First-principles data

Q: What does r2SCAN shifted to the HSE06 gap give for PbCrTeO6 (C2, No. 5)?
A: The RI at 589 nm (20° from the c axis) is 1.76, the index of refraction at 23° to the b-axis for a wavelength of 589 nm is 2.24 and the real part of the refractive index at 589 nm with the electric field 30° off the a axis is 2.37.

Task: estimate the r2SCAN meta-GGA result for CaNbO3 (Pnma, No. 62).
Answer: bulk modulus K 179 GPa